DFT results

[SevenNet-l3i5 (machine-learned potential)] Al2PbC2 [P-3m1]: shear modulus (VRH average) = 40.26 GPa, polycrystalline Young's modulus (Hill) = 107.3 GPa, c11 = 230.9 GPa, c12 = 74.83 GPa, c13 = 58.60 GPa, c33 = 143.4 GPa
[PET-OMAD-S (machine-learned potential)] tetragonal barium molybdate, at 12 GPa: shear modulus (VRH average) = 23.46 GPa, polycrystalline Young's modulus (Hill) = 65.78 GPa, c11 = 153.4 GPa, c12 = 128.4 GPa, c13 = 89.00 GPa, c33 = 118.4 GPa
[EAM (force field)] Mo2W [I4/mmm]: shear modulus (VRH average) = 132.9 GPa, polycrystalline Young's modulus (Hill) = 347.3 GPa, c11 = 490.9 GPa, c12 = 203.1 GPa, c13 = 204.3 GPa, c33 = 493.2 GPa
[PET-OMAD-S (machine-learned potential)] SnPbMgSe3 [P3m1]: shear modulus (VRH average) = 25.23 GPa, polycrystalline Young's modulus (Hill) = 65.29 GPa, c11 = 80.34 GPa, c12 = 31.20 GPa, c13 = 43.28 GPa, c33 = 80.36 GPa
[PET-MAD-S 1.6 (machine-learned potential)] V2W [Fd-3m], in the unit cell of TaV2: shear modulus (VRH average) = 61.63 GPa, polycrystalline Young's modulus (Hill) = 165.3 GPa, c11 = 279.8 GPa, c12 = 120.3 GPa, c44 = 51.82 GPa, isotropic Poisson ratio (VRH) = 0.341
[PBE] Pb2BaAs2 [P-3m1]: shear modulus (VRH average) = 7.29 GPa, polycrystalline Young's modulus (Hill) = 20.36 GPa, c11 = 48.74 GPa, c12 = 42.64 GPa, c13 = 24.54 GPa
[PET-MAD-S 1.6 (machine-learned potential)] Ca2BaSb2 [P-3m1]: shear modulus (VRH average) = 19.07 GPa, polycrystalline Young's modulus (Hill) = 47.39 GPa, c11 = 55.98 GPa, c12 = 22.36 GPa, c13 = 19.58 GPa, c33 = 43.69 GPa
[PET-OMAD-S (machine-learned potential)] ZnMgS2 [P-4m2]: shear modulus (VRH average) = 23.00 GPa, polycrystalline Young's modulus (Hill) = 61.71 GPa, maximum phonon frequency at Γ (simulation cell) = 352.3 cm-1, formation energy referenced to the F-43m phases of ZnS and MgS = 13.52 meV atom⁻¹, isotropic Poisson ratio (VRH) = 0.342, polycrystalline longitudinal elastic wave velocity vl = 5.588 km s⁻¹
[PET-MAD-S 1.6 (machine-learned potential)] vacancy-ordered double perovskite rubidium hexachloroplatinate, in the unit cell of Cs2PtCl6: shear modulus (VRH average) = 5.31 GPa, polycrystalline Young's modulus (Hill) = 12.75 GPa, c11 = 13.49 GPa, c12 = 3.93 GPa, c44 = 5.69 GPa, isotropic Poisson ratio (VRH) = 0.201
[SevenNet-0 (machine-learned potential)] GaAuPAs [P3m1] (remark: doubtful: it relaxed to a cell whose proportions differ from the given one's by over 8%): shear modulus (VRH average) = 14.12 GPa, polycrystalline Young's modulus (Hill) = 39.84 GPa, c11 = 96.88 GPa, c12 = 68.34 GPa, c13 = 57.70 GPa, c33 = 106.1 GPa
[PET-OMAD-S (machine-learned potential)] Cs4I3Br [Im-3m]: shear modulus (VRH average) = 7.90 GPa, polycrystalline Young's modulus (Hill) = 19.72 GPa, maximum phonon frequency at Γ (simulation cell) = 72.97 cm-1, formation energy referenced to the Pm-3m phases of CsBr and CsI = 10.27 meV atom⁻¹, isotropic Poisson ratio (VRH) = 0.248, polycrystalline longitudinal elastic wave velocity vl = 2.242 km s⁻¹
[PBEsol] Zn2TeS [P-4m2]: shear modulus (VRH average) = 27.91 GPa, polycrystalline Young's modulus (Hill) = 72.81 GPa, maximum phonon frequency at Γ (simulation cell) = 272.6 cm-1, formation energy referenced to the F-43m phases of ZnTe and ZnS = 63.08 meV atom⁻¹, isotropic Poisson ratio (VRH) = 0.304, polycrystalline longitudinal elastic wave velocity vl = 4.384 km s⁻¹
[PET-OMAD-S (machine-learned potential)] hexagonal zinc telluride [P63mc]: shear modulus (VRH average) = 23.25 GPa, polycrystalline Young's modulus (Hill) = 60.09 GPa, energy relative to zinc blende = 3.33 meV atom⁻¹, isotropic Poisson ratio (VRH) = 0.292, polycrystalline longitudinal elastic wave velocity vl = 3.723 km s⁻¹, speed of sound (shear waves, polycrystal) = 2.016 km s⁻¹; vs expt.: ZnTe (F-43m): shear modulus 23.5 GPa, Young's modulus 61.1 GPa, Poisson's ratio 0.3, longitudinal speed of sound 3.8 km/s (298 K)
[MACE-MPA-0 (machine-learned potential)] AgCuPt2 [P4/mmm]: shear modulus (VRH average) = 49.92 GPa, polycrystalline Young's modulus (Hill) = 135.2 GPa, c11 = 192.1 GPa, c12 = 149.1 GPa, c13 = 129.1 GPa, c33 = 192.4 GPa
[PBEsol] CuAu-ordered Ga2PAs, biaxial ε∥ = +2.25%, (001) plane: shear modulus (VRH average) = 46.38 GPa, polycrystalline Young's modulus (Hill) = 113.7 GPa, c11 = 135.1 GPa, c12 = 22.78 GPa, c13 = 50.09 GPa
[PET-OMAD-S (machine-learned potential)] SnNaP [P63mc]: shear modulus (VRH average) = 17.93 GPa, polycrystalline Young's modulus (Hill) = 44.97 GPa, c11 = 70.72 GPa, c12 = 18.95 GPa, c13 = 15.62 GPa, c33 = 41.84 GPa